DFT results

When TbHo2BiO3 (C2/m) (temperature: 300) is calculated with Boltzmann equation in r2SCAN, the average κ_L (r2SCAN, 300 K) is 2.04 W m-1 K-1, the minimum over directions of the lattice thermal conductivity κ_l at 300 K from r2SCAN Boltzmann transport is 1.50 W m-1 K-1, the r2SCAN Boltzmann-transport lattice thermal conductivity anisotropy (highest/lowest direction) at 300 K is 1.83, the mode-averaged phonon linewidth normalized by frequency at 300 K with the r2SCAN meta-GGA is 3.9 % and the Wigner coherence term as a fraction of the total lattice thermal conductivity at 300 K (r2SCAN, Boltzmann transport) is 11 %.
We ran Boltzmann equation in r2SCAN on ErScO3 (P63cm, hexagonal) (temperature: 300) and found that its average κ_L (r2SCAN, 300 K) is 10.4 W m-1 K-1, its minimum over directions of the lattice thermal conductivity κ_l at 300 K from r2SCAN Boltzmann transport is 9.45 W m-1 K-1, its r2SCAN Boltzmann-transport lattice thermal conductivity anisotropy (highest/lowest direction) at 300 K is 1.15, its mode-averaged phonon linewidth normalized by frequency at 300 K with the r2SCAN meta-GGA is 1.8 % and its Wigner coherence term as a fraction of the total lattice thermal conductivity at 300 K (r2SCAN, Boltzmann transport) is 7 %.
When TiSnO4 (Cmm2) (temperature: 300) is calculated with Boltzmann equation in r2SCAN, the average κ_L (r2SCAN, 300 K) is 13.1 W m-1 K-1.
We ran Boltzmann equation in r2SCAN on ZnICl (I212121, orthorhombic) and found that its average κ_L (r2SCAN, 300 K) is 0.48 W m-1 K-1.
We ran Boltzmann equation in r2SCAN on FeHfTe (F-43m, cubic) (temperature: 300) and found that its average κ_L (r2SCAN, 300 K) is 22.2 W m-1 K-1, its minimum over directions of the lattice thermal conductivity κ_l at 300 K from r2SCAN Boltzmann transport is 22.19 W m-1 K-1, its r2SCAN Boltzmann-transport lattice thermal conductivity anisotropy (highest/lowest direction) at 300 K is 1.00, its average phonon linewidth-to-frequency ratio at 300 K from the Boltzmann transport equation with r2SCAN is 0.5 % and its Wigner coherence term as a fraction of the total lattice thermal conductivity at 300 K (r2SCAN, Boltzmann transport) is 0.0 %.
We ran Boltzmann equation in r2SCAN on tetragonal platinum monosulfide (temperature: 300) and found that its average κ_L (r2SCAN, 300 K) is 75.1 W m-1 K-1, its minimum over directions of the lattice thermal conductivity κ_l at 300 K from r2SCAN Boltzmann transport is 73.55 W m-1 K-1, its r2SCAN Boltzmann-transport lattice thermal conductivity anisotropy (highest/lowest direction) at 300 K is 1.03, its average phonon linewidth-to-frequency ratio at 300 K from the Boltzmann transport equation with r2SCAN is 0.2 % and its Wigner coherence term as a fraction of the total lattice thermal conductivity at 300 K (r2SCAN, Boltzmann transport) is 0.0 %.
When PbFCl-type barium fluoroiodide (temperature: 300) is calculated with Boltzmann equation in r2SCAN, the average κ_L (r2SCAN, 300 K) is 1.65 W m-1 K-1.
When La2YbS4 (I-42d, tetragonal) (temperature: 300) is calculated with Boltzmann equation in r2SCAN, the average κ_L (r2SCAN, 300 K) is 1.3 W m-1 K-1.
When Cs2VSbO6 (P21/m, monoclinic) (temperature: 300) is calculated with Boltzmann equation in r2SCAN, the average κ_L (r2SCAN, 300 K) is 1.11 W m-1 K-1.
When PtO2 (C2/m) (temperature: 300) is calculated with Boltzmann equation in r2SCAN, the average κ_L (r2SCAN, 300 K) is 69.6 W m-1 K-1.
When matlockite-type strontium fluoride chloride is calculated with Boltzmann equation in r2SCAN, the average κ_L (r2SCAN, 300 K) is 3.26 W m-1 K-1.